Computed values

Calculations on Ba3O2(PO4) (Cm) with r2SCAN yield a bulk/shear modulus ratio of 2.96, a longitudinal wave speed cL of 3.89 km/s, a S-wave velocity VS of 1.88 km/s, an average elastic wave velocity vm of 2.11 km/s, a Debye characteristic temperature of 235 K and a κ_min of 0.59 W/m·K.

With r2SCAN, we obtain for CuCoSc₂ (P4/mmm, #123) (remark: metallic, and in good metals electrons carry most of the heat) a bulk/shear modulus ratio of 1.84, a longitudinal wave speed cL of 5.49 km/s, a S-wave velocity VS of 3.08 km/s, an average elastic wave velocity vm of 3.43 km/s, a Debye characteristic temperature of 402 K and a κ_min of 1.0 W/m·K.